According to r²SCAN, Ca6Ir (space group R-3) has a cell volume (hexagonal axes) of 808.1 Å³ and a number of formula units Z of 3.
At the r²SCAN level, the potassium sodium palladium telluride KNaPdTe2 (space group Cmc2_1, No. 36) shows a cell volume of 608.6 Å³, a number of formula units Z of 4 and a volume per atom of 30.43 Å³.
According to AM05, Ag2POF5 (space group Imm2, No. 44) has a cell volume of 296.9 Å³, a number of formula units Z of 2 and a volume per atom of 16.50 Å³.
At the PBEsol level, the yttrium oxide Y3O2 (space group P6_3/mmc, No. 194) shows a cell volume (10 atoms) of 213.9 Å³ and a volume per atom of 21.39 Å³.
According to MACE-MPA-0 (machine-learned potential), NaMg2AlSe2S2 (space group Fmm2) has a cell volume (Z = 4) of 801.1 Å³.
At the PBEsol level, intermetallic Hf2TiRu4Al (space group Pmmm, No. 47) shows a cell volume (Z = 1) of 121.2 Å³ and a volume per atom of 15.15 Å³.
According to MACE-MPA-0 (machine-learned potential), the nickel antimonide Ni3Sb (space group Pm-3m, No. 221) has a cell volume (4 atoms) of 51.68 Å³.
According to r2SCAN+U, the rubidium cobalt iron oxide Rb2CoFeO4 (space group Pc, No. 7) has a cell volume (Z = 2) of 269.6 Å³.